DFT results

When cubic BaMoO3(100) on top of hexagonal Ti2AlC(0001) is calculated with r2SCAN+rVV10, the work per unit area to separate the interface into two free surfaces is 3.64 J m⁻², the minimum interfacial distance is 2.04 angstrom and the contact potential difference Φ(film) − Φ(substrate) is -1.57 eV. We ran r2SCAN on Zn6Cu5Pd [Cmmm] and found that its ρλ product along the least favorable axis is 9.15 ×10⁻¹⁶ Ω m². We ran r2SCAN on MgCaSe2 [R-3m] and found that its mass density is 3.97 g cm⁻³, its formation energy with respect to competing phases is 27 meV atom⁻¹ and its E_coh per atom is 4.08 eV/atom. When CoLu3C4 [Immm] is calculated with r2SCAN, the ΔHf is -0.4 eV/atom. When ScHf2Ge2 [P4/mbm] is calculated with r2SCAN, the DOS at the Fermi level is 0.58 per eV per atom. We ran r2SCAN on Sn2Ni2TaSc [R3m] and found that its band-gap shift per unit pressure is 1.0 meV/GPa, its calculated bandgap volume deformation potential αV is -0.14 eV, its calculated aV (lowest direct gap) is -0.84 eV and its B is 132 GPa. We ran r2SCAN on a neutral O vacancy in Ca3TeO6 [P21/c] (site 4e at 0.17 0.18 0.45, O-rich) and found that its E_f (unrelaxed) is 4.76 eV and its change in net magnetisation is 0.0 Bohr magnetons. When Ag16Ba6N [Im-3m] is calculated with r2SCAN, the DOS at the Fermi level is 0.29 per eV per atom. When La2Ir9B6 [P6/mmm] is calculated with r2SCAN, the DOS at the Fermi level is 0.22 per eV per atom. We ran HSE06 on La3AuS6 [P-1] and found that its calculated band gap is 1.7 eV. We ran r2SCAN on MgP2 [P21/c] and found that its dNN(P–P) is 2.19 angstrom and its Mg–P nearest-neighbor distance is 2.52 angstrom. When PuYK2Se4 [P2/m] is calculated with r2SCAN+rVV10, the site-resolved magnetic moment (Pu) is 4.82 Bohr magnetons. We ran r2SCAN on Cu2BaSi [R-3m] and found that its modulus of rigidity (G) is 29.8 GPa, its Young modulus is 77.4 GPa, its transverse contraction ratio is 0.30, its mass density is 5.72 g cm⁻³, its B is 63.0 GPa and its elastic anisotropy index Aᵁ is 3.1. We ran r2SCAN on Au2HPS4 [P1] (+1% biaxial strain in the (001) plane) and found that its minimum optical phonon frequency ω_min at the Γ point (imaginary modes negative) is 44.87 cm^-1, its one-third of the trace of the high-frequency dielectric tensor is 4.734 and its direction-averaged n(0) is 2.176. When a (010)-oriented surface of Ni3Y2B6 [Cmmm] (12.9 Å film) is calculated with SevenNet-l3i5 (machine-learned potential), the E_surf is 2.6 J m⁻². We ran r2SCAN+rVV10 on orthorhombic BaB2Se6(001) on top of rhombohedral Ca2PI(10-11) and found that its work per unit area to separate the interface into two free surfaces is 0.246 J m⁻², its minimum interfacial distance is 3.06 angstrom and its interface dipole is -0.153 eV. When C12H24Ba2Cl2N4NiO18 [P-1] is calculated with r2SCAN+U+rVV10, the magnetization M is 0.0 Bohr magnetons per atom. We ran r2SCAN on Sn4Y3Ba2 [P21/c] and found that its number of electrons in occupied 5p states per Sn atom is 3.5 and its EF-referenced center of mass of the occupied Sn 5p partial DOS is -1.88 eV. When Ga3AlSe4F4 [P3m1] (on the lattice of AlGa3S4F4) is calculated with HSE06+D3(BJ) (remark: without LO-TO splitting), the highest optical phonon frequency at Γ is 836 cm^-1. We ran r2SCAN+rVV10 on a (103)-oriented surface of InMg2LiTe4 [I-42m] and found that its E_surf is 0.6 J m⁻². When AgCa2Sb [Fm-3m] is calculated with r2SCAN+rVV10, the modulus of rigidity (G) is 29.6 GPa, the Young modulus is 72.9 GPa, the transverse contraction ratio is 0.23, the mass density is 4.92 g cm⁻³, the B is 45.2 GPa and the elastic anisotropy index Aᵁ is 0.04. When N on O's site in Sr2Ca(BO3)2 [R-3m] is calculated with r2SCAN with HSE06 band edges (remark: The perfect crystal gains by a distortion that a defect or a carrier set off in another calculation, so it is probably unstable at 0 K, and these numbers are for the undistorted form), the unpaired-spin count for q = +1 is 0.00, the unpaired-spin count for q = 0 is 1 and the unpaired-spin count for q = -1 is 0.00. As measured, K2O (cubic, Fm-3m) has a formation enthalpy of -363.2 kJ/mol (298.15 K). We ran r2SCAN+D3(BJ) on K2O [R-3m] and found that its ΔHf is -1.2 eV/atom. When Ti2PbO5 [Pmmn] (at 4.5 GPa) is calculated with r2SCAN, the minimum optical phonon frequency ω_min at the Γ point (imaginary modes negative) is 32.35 cm^-1, the one-third of the trace of the high-frequency dielectric tensor is 5.815 and the direction-averaged n(0) is 2.411. We ran r2SCAN+rVV10 on As19Si18Se45Te18 glass (remark: a learned potential made the glass; this method failed its lab check; its conductivities tend to be low) and found that its Allen–Feldman κ at 600 K is 0.138 W/m-K. When In2Ba3O5Te [P4/mmm] is calculated with r2SCAN + SOC (remark: The undoped crystal's own electrons and holes change the coefficient by 10 μV/K or more up to 10¹⁹ per cm³ at 300 K, up to 10²⁰ at 600 K and up to 10²⁰ at 900 K, and the second set's often at heavier doping and lower temperature too. Those values, of which some even have their sign reversed, hang on the gap, and on giving electrons and holes the same relaxation time. r2SCAN usually makes a gap too narrow. HSE06 gives these bands a gap of 0.42 eV), the intrinsic Seebeck coefficient along the a axis at 600 K is -19 μV K⁻¹, the intrinsic Seebeck coefficient along the a axis at 900 K is -20 μV K⁻¹, the undoped c-axis Seebeck coefficient at 300 K is -184 μV K⁻¹, the undoped c-axis Seebeck coefficient at 600 K is -173 μV K⁻¹ and the undoped c-axis Seebeck coefficient at 900 K is -166 μV K⁻¹. When VTi3N4 [Cmmm] is calculated with r2SCAN, the ρλ product along the least favorable axis is 18.3 ×10⁻¹⁶ Ω m². When cubic CdS(110) deposited on monoclinic SrBi2O4(100), fit 2 is calculated with r2SCAN+rVV10 with HSE06 band edges, the valence band step from the substrate to the film is -0.0851 eV and the conduction band step from the substrate to the film is -1.51 eV. We ran r2SCAN+D3(BJ) on ZrOTe [P4/nmm] and found that its effective mass of electrons is 1.03 m₀. When Ni6OF11 [Amm2] is calculated with r2SCAN+U, the C44 is 12.3 GPa, the C55 is 47.0 GPa and the C66 is 44.7 GPa. When PuCsO4 [P21/c] is calculated with r2SCAN, the mass density is 6.60 g cm⁻³, the formation energy with respect to competing phases is -32 meV atom⁻¹ and the E_coh per atom is 4.97 eV/atom. We ran HSE06 + SOC on CdCu2GeTeS3 [Cm] and found that its largest principal value of the undoped σ/τ tensor at 600 K is 6e-05 ×10¹⁸ per Ω m s, its largest principal value of the undoped σ/τ tensor at 900 K is 0.0055 ×10¹⁸ per Ω m s, its undoped conductivity-to-relaxation-time ratio in the second most conductive principal direction at 600 K is 5.1e-05 ×10¹⁸ per Ω m s, its undoped conductivity-to-relaxation-time ratio in the second most conductive principal direction at 900 K is 0.0044 ×10¹⁸ per Ω m s, its undoped conductivity-to-relaxation-time ratio in the third most conductive principal direction at 600 K is 3.7e-05 ×10¹⁸ per Ω m s and its undoped conductivity-to-relaxation-time ratio in the third most conductive principal direction at 900 K is 0.0033 ×10¹⁸ per Ω m s.